DFT results

NaRb2TlI6 (space group R-3) by r2SCAN => cell volume V (hexagonal axes, 30 atoms) 1318 Å³
VO2 (space group I4/mmm) by SevenNet-l3i5 (machine-learned potential) => cell volume V (24 atoms) 592.3 Å³, volume per atom 24.68 Å³
GeSi7C8 (space group Pm) by r2SCAN => cell volume V (16 atoms) 168.3 Å³
Ta4NiSi (space group P4/mcc) by PBE => cell volume V 192.0 Å³, number of atoms in the cell 12
Ti2NbTaCo4Si4 (space group Pmm2) by PET-OMat-S (machine-learned potential) => cell volume V 160.7 Å³, number of formula units Z 1
Ge2CSe6 (space group C222) by PBE => cell volume V (Z = 2) 558.3 Å³, volume per atom 31.02 Å³
tetragonal Mo2B by r2SCAN => cell volume V (Z = 4) 145.7 Å³
MgZn6O7 (space group Imm2) by LDA => cell volume V 318.5 Å³, number of atoms in the cell 28, volume per atom 11.38 Å³
SrMg3Ni2O6 (space group Cm) by PBE+U => cell volume V 260.9 Å³, number of formula units Z 2
Pt2Zn3 (space group P63/mmc) by PBEsol => cell volume V (10 atoms) 168.3 Å³
Hf4N5 (space group C2/m) by r2SCAN => cell volume V (Z = 2) 229.4 Å³
CsV(SO4)2 (space group P-3) by r2SCAN+U => cell volume V (12 atoms) 183.6 Å³
BiCd2AlO6 (space group P21/c) by r2SCAN+rVV10 => cell volume V (Z = 2) 228.4 Å³, volume per atom 11.42 Å³
NaCsGeF6 (space group F-43m) by PBE => cell volume V 645.8 Å³, number of atoms in the cell 36
Cs2AgSbCl6 double perovskite (space group Fm-3m) by PBE => cell volume V (40 atoms) 1273 Å³, volume per atom 31.82 Å³
Sn3TeSe8 (space group R-3m) by r2SCAN+D3(BJ)-ATM => cell volume V (hexagonal axes, 36 atoms) 979.6 Å³